Calculated properties

* Cu2ZnSiS4 (Pmn21): r²SCAN unit cell volume 286.4 Å³, number of formula units Z 2
* orthorhombic ZrWSi (Ima2): GAM unit cell volume (12 atoms) 193.6 Å³, volume per atom 16.13 Å³
* tetragonal Ag₂ZnSiS₄ (I4̄): r²SCAN unit cell volume (16 atoms) 332.3 Å³
* tetragonal Hf₃Si₂ (P4/mbm): CHGNet 0.3.0 (machine-learned potential) unit cell volume (10 atoms) 180.9 Å³
* cubic Ti (Fd3̄m): SevenNet-l3i5 (machine-learned potential) unit cell volume (24 atoms) 424.7 Å³
* hexagonal Al₂InP₃ (P6₃22): vdW-DF3-opt2 unit cell volume 216.6 Å³, number of formula units Z 2, volume per atom 18.05 Å³
* paratellurite (TeO₂): GGA-PBEsol unit cell volume 172.7 Å³, number of atoms in the cell 12, volume per atom 14.39 Å³
* orthorhombic CaPbHf₂O₆ (Imm2): MS-B86bl unit cell volume (20 atoms) 270.9 Å³
* triclinic LiH₃As₂O₇ (P1̄): r²SCAN unit cell volume 313.0 Å³, number of atoms in the cell 26
* tetragonal Sr₂MgZn (P4/mmm): r²SCAN unit cell volume 131.7 Å³, number of formula units Z 1, volume per atom 32.93 Å³
* triclinic CoCu₂Sb₈ (P1̄): GGA-PBEsol unit cell volume 258.0 Å³, number of formula units Z 1
* hexagonal La₅Sn₃ (P6₃/mcm): GGA-PBE unit cell volume 552.3 Å³, number of atoms in the cell 16
* Hg2Se5 (C2): r²SCAN+rVV10 unit cell volume (Z = 6) 1108 Å³
* orthorhombic La₄Au₃Zn₄Si₃ (Amm2): r²SCAN unit cell volume (Z = 2) 618.0 Å³
* tetragonal VFe₃ (I4/mmm): PET-OMat-S (machine-learned potential) unit cell volume 94.49 Å³, number of atoms in the cell 8
* YMnNiGe2 (I-4m2): GAM (remark: doubtful) unit cell volume (Z = 2) 171.7 Å³
* rhombohedral Sr₂NF (R3̄m): r²SCAN+rVV10 unit cell volume (hexagonal axes) 222.4 Å³, number of formula units Z 3
* NiIr2Si2 (P-3m1): DFT-LDA unit cell volume (Z = 1) 66.01 Å³
* hexagonal Ca₅P₃ (P6₃/mcm): r²SCAN unit cell volume 395.7 Å³, number of atoms in the cell 16, volume per atom 24.73 Å³
* trigonal La₂SbCl₂ (P3̄m1): r²SCAN+rVV10 unit cell volume (Z = 1) 150.8 Å³
* tetragonal ZrSnGe (P4/nmm): r²SCAN unit cell volume (6 atoms) 128.6 Å³
* orthorhombic Ni₂BiAsO₆ (Cmcm): PBE+U unit cell volume 530.4 Å³, number of atoms in the cell 40, volume per atom 13.26 Å³
* trigonal CoCu₂In₃ (P3̄m1): PET-OMat-S (machine-learned potential) unit cell volume 98.47 Å³, number of formula units Z 1
* tetragonal Pd₅TlP (P4/mmm): r²SCAN unit cell volume (Z = 1) 111.0 Å³
* HfMn8Al3 (P3m1): r²SCAN unit cell volume (12 atoms) 172.2 Å³
* tetragonal Mn₂CoInN (P4/mmm): r²SCAN unit cell volume (Z = 1) 64.00 Å³
* orthorhombic Nb₂O₅ (Pbam): GGA-PBE unit cell volume 247.8 Å³, number of atoms in the cell 14, volume per atom 17.70 Å³
* β-BiFeO₃ (Pnma): GGA-PBEsol (remark: not the ground state; doubtful) unit cell volume (20 atoms) 227.6 Å³
* orthorhombic MgPtZn (Imma): PET-MAD-S 1.6 (machine-learned potential) unit cell volume 192.7 Å³, number of atoms in the cell 12
* B1 BeO: PET-OMAD-S (machine-learned potential) unit cell volume (8 atoms) 47.48 Å³, volume per atom 5.936 Å³
* orthorhombic SrZnO₂ (Cmcm): r²SCAN unit cell volume 220.4 Å³, number of atoms in the cell 16, volume per atom 13.77 Å³
* monoclinic Ca₂ScRuO₆ (C2/m): r²SCAN unit cell volume 240.3 Å³, number of formula units Z 2